Ca2CdAs2 (Cmc21, No. 36), free carriers (electrons) / r2SCAN + spin-orbit coupling / (PF/τ)_max (300 K) 7.6 ×10¹⁰ W/(m K² s) / (PF/τ)_max (600 K) 23 ×10¹⁰ W/(m K² s) / (PF/τ)_max (900 K) 40 ×10¹⁰ W/(m K² s)
CuPt-ordered InGaP2, free carriers (electrons) / HSE06 + spin-orbit coupling / (PF/τ)_max (300 K) 4.4 ×10¹⁰ W/(m K² s) / (PF/τ)_max (600 K) 19 ×10¹⁰ W/(m K² s) / (PF/τ)_max (900 K) 44 ×10¹⁰ W/(m K² s)
In2SeS (R3m, No. 160), holes in the valence band / HSE06 + spin-orbit coupling / (PF/τ)_max (300 K) 11 ×10¹⁰ W/(m K² s) / (PF/τ)_max (600 K) 26 ×10¹⁰ W/(m K² s) / (PF/τ)_max (900 K) 43 ×10¹⁰ W/(m K² s)
CuNbO3 (C2/m, No. 12), holes in the valence band / HSE06 + spin-orbit coupling (remark: The holes are so heavy that they may hop rather than move in bands, which the calculation assumes) / (PF/τ)_max (300 K) 5.8 ×10¹⁰ W/(m K² s) / (PF/τ)_max (600 K) 6.4 ×10¹⁰ W/(m K² s) / (PF/τ)_max (900 K) 6.4 ×10¹⁰ W/(m K² s)
Ga2SnTe (I-42d, No. 122), holes in the valence band / r2SCAN + spin-orbit coupling (remark: The undoped crystal's own electrons and holes change the coefficient by 10 μV/K or more up to 10¹⁹ per cm³ at 600 K and up to 10¹⁹ at 900 K, and the second set's often at heavier doping and lower temperature too. Those values, of which some even have their sign reversed, hang on the gap, and on giving electrons and holes the same relaxation time. r2SCAN usually makes a gap too narrow. HSE06 gives these bands a gap of 0.56 eV) / (PF/τ)_max (300 K) 6.2 ×10¹⁰ W/(m K² s) / (PF/τ)_max (600 K) 22 ×10¹⁰ W/(m K² s) / (PF/τ)_max (900 K) 42 ×10¹⁰ W/(m K² s)
potassium tetrahydrogallate (Pnma, No. 62), holes in the valence band / r2SCAN + spin-orbit coupling / (PF/τ)_max (300 K) 17 ×10¹⁰ W/(m K² s) / (PF/τ)_max (600 K) 33 ×10¹⁰ W/(m K² s) / (PF/τ)_max (900 K) 39 ×10¹⁰ W/(m K² s)
CaZrTeO6 (P-31c, No. 163), free carriers (electrons) / HSE06 + spin-orbit coupling / (PF/τ)_max (300 K) 8.7 ×10¹⁰ W/(m K² s) / (PF/τ)_max (600 K) 18 ×10¹⁰ W/(m K² s) / (PF/τ)_max (900 K) 24 ×10¹⁰ W/(m K² s)
Ba2CaSeO6 (Fm-3m, No. 225), holes in the valence band / HSE06 + spin-orbit coupling / (PF/τ)_max (300 K) 34 ×10¹⁰ W/(m K² s) / (PF/τ)_max (600 K) 54 ×10¹⁰ W/(m K² s) / (PF/τ)_max (900 K) 61 ×10¹⁰ W/(m K² s)
dilithium tetraborate (I41cd, No. 110), free carriers (electrons) / r2SCAN + spin-orbit coupling / (PF/τ)_max (300 K) 3.5 ×10¹⁰ W/(m K² s) / (PF/τ)_max (600 K) 9.3 ×10¹⁰ W/(m K² s) / (PF/τ)_max (900 K) 17 ×10¹⁰ W/(m K² s)
Sr3YRhO6 (R-3c, No. 167), free carriers (electrons) / r2SCAN + spin-orbit coupling (remark: The electrons are so heavy that they may hop rather than move in bands, which the calculation assumes) / (PF/τ)_max (300 K) 17 ×10¹⁰ W/(m K² s) / (PF/τ)_max (600 K) 21 ×10¹⁰ W/(m K² s) / (PF/τ)_max (900 K) 19 ×10¹⁰ W/(m K² s)
CaAs2 (P21/m, No. 11), free carriers (electrons) / r2SCAN + spin-orbit coupling (remark: The undoped crystal's own electrons and holes change the coefficient by 10 μV/K or more up to 10¹⁹ per cm³ at 300 K, up to 10²⁰ at 600 K and up to 10²⁰ at 900 K, and the second set's often at heavier doping and lower temperature too. Those values hang on the overlap, and on giving electrons and holes the same relaxation time. r2SCAN can close a real gap) / (PF/τ)_max (600 K) 43 ×10¹⁰ W/(m K² s) / (PF/τ)_max (900 K) 81 ×10¹⁰ W/(m K² s)
Cu2HgSnTe4 (I-42m), holes / HSE06 + spin-orbit coupling / (PF/τ)_max (300 K) 4.9 ×10¹⁰ W/(m K² s) / (PF/τ)_max (600 K) 15 ×10¹⁰ W/(m K² s) / (PF/τ)_max (900 K) 31 ×10¹⁰ W/(m K² s)